Calculated properties

optB86b-vdW run on Fe3Zn (Pm-3m) finished: volume of the conventional unit cell = 47.07 Å³, number of formula units Z = 1
GGA-PBEsol run on GeSi2N4 (Pm) finished: volume of the conventional unit cell = 156.9 Å³, number of atoms in the cell = 14